Calculated properties

PBE+D4 gives nantokite (CuCl) (uniaxial [001] strain of +1%) an energy relative to the unstrained cell of 0.094 meV/atom and a uniaxial stress, positive in tension of 0.123 GPa. PBEsol predicts that tetragonal La2CoO4 (space group I4/mmm, #139) ((001) biaxial strain, ε = +2%) (remark: doubtful) has an energy relative to the unstrained cell of 7.674 meV/atom. PBEsol predicts that zinc-blende CdSe ((001) biaxial strain, ε = +1.6%) has an energy relative to the unstrained cell of 1.687 meV/atom and a mean in-plane stress, positive in tension of 0.659 GPa. PET-OMat-S+D3(BJ) (machine-learned potential) gives brucite MgH2O2 (space group P-3m1) (+1% uniaxial strain along [11-20]) an energy relative to the unstrained cell of 0.342 meV/atom and a uniaxial stress, positive in tension of 1.433 GPa. GFN1-xTB (tight binding) gives zinc-blende AlAs (space group F-43m) (+3% uniaxial strain along [110]) an energy relative to the unstrained cell of 4.177 meV/atom and a uniaxial stress, positive in tension of 2.002 GPa. r2SCAN gives Ge3Si (space group P3m1) (-2.25% biaxial strain in the (0001) plane) an energy relative to the unstrained cell of 15.10 meV/atom and a mean in-plane stress, positive in tension of -5.016 GPa. r²SCAN+rVV10 gives delta-HAlO2 (space group Pmn2_1, #31) ((001) biaxial strain, ε = +1.5%) an energy relative to the unstrained cell of 3.876 meV/atom and a mean in-plane stress, positive in tension of 6.318 GPa. LDA predicts that tetragonal ordered In0.75Ga0.25Te (space group I422, #97) ((110) biaxial strain, ε = +1.5%) has an energy relative to the unstrained cell of 2.836 meV/atom and a mean in-plane stress, positive in tension of 0.978 GPa. PET-OMAD-S (machine-learned potential) predicts that cubic GaP ((001) biaxial strain, ε = -0.75%) has an energy relative to the unstrained cell of 0.916 meV/atom and a mean in-plane stress, positive in tension of -0.953 GPa. optB88-vdW gives wurtzite GaN (space group P63mc) (+2.4% uniaxial strain along [1-100]) an energy relative to the unstrained cell of 5.333 meV/atom and a uniaxial stress, positive in tension of 6.167 GPa. PET-OMAD-S (machine-learned potential) gives galena (PbS) ((001) biaxial strain, ε = +1%) an energy relative to the unstrained cell of 2.245 meV/atom and a mean in-plane stress, positive in tension of 1.370 GPa. PBEsol gives ceria (CeO2) (space group Fm-3m) (-0.75% biaxial strain in the (001) plane) an energy relative to the unstrained cell of 2.116 meV/atom and a mean in-plane stress, positive in tension of -3.068 GPa. PBE predicts that griceite (LiF) (uniaxial [001] strain of +1.5%, laterally clamped) has an energy relative to the unstrained cell of 0.635 meV/atom and a uniaxial stress, positive in tension of 1.562 GPa. r2SCAN gives orthorhombic ZnGaAlO4 (space group Imma, #74) ((100) biaxial strain, ε = +3%) an energy relative to the unstrained cell of 21.95 meV/atom and a mean in-plane stress, positive in tension of 11.60 GPa. PET-OMat-S (machine-learned potential) gives w-BN (space group P6_3mc, #186) ((11-20) biaxial strain, ε = -1.6%) an energy relative to the unstrained cell of 9.785 meV/atom and a mean in-plane stress, positive in tension of -17.02 GPa. PET-OMAD-S (machine-learned potential) gives hexagonal ReB2 (uniaxial [0001] strain of +1%, laterally clamped) an energy relative to the unstrained cell of 2.501 meV/atom and a uniaxial stress, positive in tension of 8.735 GPa. PET-OMAD-S (machine-learned potential) gives zinc-blende Sn0.5Ge0.5 (under biaxial strain of +3% in the (001) plane, other dimensions fixed) an energy relative to the unstrained cell of 16.21 meV/atom and a mean in-plane stress, positive in tension of 2.888 GPa. r2SCAN gives antifluorite Na2Se ((111) biaxial strain, ε = -0.5%) an energy relative to the unstrained cell of -0.085 meV/atom and a mean in-plane stress, positive in tension of -0.092 GPa. PBE gives a free-standing 2D crystal of ordered W0.5Mo0.5S2 (strained +0.5% along both in-plane axes) an energy relative to the unstrained cell of 0.551 meV/atom and a mean in-plane stress, positive in tension of 0.810 N/m. rev-vdW-DF2 gives monoclinic BiSb3Se2Te4 (space group Cm, #8) (uniaxial [010] strain of +1.5%) an energy relative to the unstrained cell of 1.175 meV/atom and a uniaxial stress, positive in tension of 0.748 GPa. PBE predicts that NaYSe2 (space group R-3m) (-2.4% biaxial strain in the (0001) plane) has an energy relative to the unstrained cell of 9.600 meV/atom and a mean in-plane stress, positive in tension of -2.524 GPa. PET-OMAD-S (machine-learned potential) predicts that tetragonal YGaN2 (space group P-4m2, #115) ((001) biaxial strain, ε = -3%) has an energy relative to the unstrained cell of 12.91 meV/atom and a mean in-plane stress, positive in tension of -4.766 GPa. PET-OMat-S (machine-learned potential) gives delafossite AgAlO2 (space group R-3m, #166) (uniaxial [0001] strain of -3.6%) an energy relative to the unstrained cell of 20.65 meV/atom and a uniaxial stress, positive in tension of -16.69 GPa. r2SCAN gives rock-salt MgS (uniaxial [110] strain of -3%) an energy relative to the unstrained cell of 7.460 meV/atom and a uniaxial stress, positive in tension of -4.677 GPa. MACE-MPA-0 (machine-learned potential) gives orthorhombic Ba2SrTi3O9 (space group Cmmm, #65) ((001) biaxial strain, ε = -1%) an energy relative to the unstrained cell of 2.659 meV/atom and a mean in-plane stress, positive in tension of -3.387 GPa. MACE-MPA-0 (machine-learned potential) predicts that orthorhombic CaAgO2 (space group Cmme, #67) (uniaxial [001] strain of +2.4%) has an energy relative to the unstrained cell of 2.404 meV/atom and a uniaxial stress, positive in tension of 2.300 GPa. PET-OMAD-S (machine-learned potential) predicts that orthorhombic SnPtS4 (space group Imma, #74) (strained +1.5% in shear between [100] and [010]) has an energy relative to the unstrained cell of 0.321 meV/atom and a shear stress of 0.313 GPa. PET-MAD-S 1.6 (machine-learned potential) gives elpasolite Cs2LiYCl6 (space group Fm-3m) (+2% uniaxial strain along [110]) an energy relative to the unstrained cell of 1.074 meV/atom and a uniaxial stress, positive in tension of 0.586 GPa. PET-OMAD-S (machine-learned potential) predicts that cubic Al (space group Fm-3m, #225) (uniaxial [001] strain of +2%) has an energy relative to the unstrained cell of 1.601 meV/atom and a uniaxial stress, positive in tension of 1.572 GPa. rigid-ion Morse (force field) predicts that MgZnO2 (space group P3m1) (+1% biaxial strain in the (0001) plane) has an energy relative to the unstrained cell of 1.036 meV/atom and a mean in-plane stress, positive in tension of 1.337 GPa. rev-vdW-DF2 gives CdCl2-type CdBr2 (space group R-3m) (+1.2% biaxial strain in the (0001) plane) an energy relative to the unstrained cell of 1.196 meV/atom and a mean in-plane stress, positive in tension of 0.665 GPa. GFN1-xTB (tight binding) predicts that Si2GeSn (space group P-4m2) (-1.5% biaxial strain in the (001) plane) has an energy relative to the unstrained cell of 3.074 meV/atom and a mean in-plane stress, positive in tension of -1.287 GPa.